Q: What does DFT (r2SCAN) give for V6GaSb in Pm-3, #200?
A: The total magnetic moment is 1.21 μB per formula unit.